Simulation summary

- BaTi2O5 (Pnma), interstitial H, in the growth that favours it most: r2SCAN with HSE06 band edges defect formation energy with EF halfway between the VBM and CBM 0.11 eV